Calculated properties

Calculations on orthorhombic CuAlSnS4 (space group Imma) (at 600 K) with r2SCAN meta-GGA yield a median mean free path of heat-carrying phonons of 50 nm, a median group velocity vg of the heat carriers of 3.1 km/s and a median τ of heat-carrying phonons of 14 ps.
Calculations on orthorhombic barium disilicate (space group Pnma) (at 300 K) with r2SCAN meta-GGA yield a median mean free path of heat-carrying phonons of 4.1 nm, a median group velocity vg of the heat carriers of 2.4 km/s and a median τ of heat-carrying phonons of 2.3 ps.
Calculations on hexagonal Eu7Cl2F12 (space group P-6) (at 300 K) with r2SCAN meta-GGA yield a median mean free path of heat-carrying phonons of 15 nm, a median group velocity vg of the heat carriers of 2.1 km/s and a median τ of heat-carrying phonons of 6.5 ps.
With r2SCAN meta-GGA, we obtain for tetragonal PdCrTiO6 (space group P4_2nm) (at 600 K) a median mean free path of heat-carrying phonons of 7.9 nm, a median group velocity vg of the heat carriers of 3.8 km/s and a median τ of heat-carrying phonons of 1.4 ps.
Calculations on spinel Er2CdS4 (at 300 K) with r2SCAN meta-GGA yield a median mean free path of heat-carrying phonons of 160 nm, a median group velocity vg of the heat carriers of 2.1 km/s and a median τ of heat-carrying phonons of 72 ps.
With r2SCAN+rVV10, we obtain for tetragonal Cu2MoSe4 (space group P-42m) (at 300 K) a median mean free path of heat-carrying phonons of 46 nm, a median group velocity vg of the heat carriers of 1.8 km/s and a median τ of heat-carrying phonons of 21 ps.
With r2SCAN+rVV10, we obtain for monoclinic CsGaS3 (space group P2_1/c) (at 300 K) a median mean free path of heat-carrying phonons of 5.3 nm, a median group velocity vg of the heat carriers of 1.5 km/s and a median τ of heat-carrying phonons of 4.5 ps.
With r2SCAN+U, we obtain for rhombohedral SrNi3(CO3)4 (space group R32) (at 600 K) a median mean free path of heat-carrying phonons of 2.3 nm, a median group velocity vg of the heat carriers of 2.6 km/s and a median τ of heat-carrying phonons of 0.88 ps.
With r2SCAN meta-GGA, we obtain for NdB3O6 (space group C2/c) (at 600 K) a median mean free path of heat-carrying phonons of 2.6 nm, a median group velocity vg of the heat carriers of 3.5 km/s and a median τ of heat-carrying phonons of 1.4 ps.
Calculations on orthorhombic BaRh2Ge4S6 (space group Pbca) (at 300 K) with r2SCAN meta-GGA yield a median mean free path of heat-carrying phonons of 49 nm, a median group velocity vg of the heat carriers of 2.6 km/s and a median τ of heat-carrying phonons of 20 ps.
Calculations on rhombohedral CaNiPt3O8 (space group R-3m) (at 600 K) with r2SCAN+U yield a median mean free path of heat-carrying phonons of 45 nm, a median group velocity vg of the heat carriers of 3.3 km/s and a median τ of heat-carrying phonons of 12 ps.
With r2SCAN meta-GGA, we obtain for wolframite-type magnesium tungsten oxide (space group P2/c) (at 300 K) a median mean free path of heat-carrying phonons of 30 nm, a median group velocity vg of the heat carriers of 2.9 km/s and a median τ of heat-carrying phonons of 9.8 ps.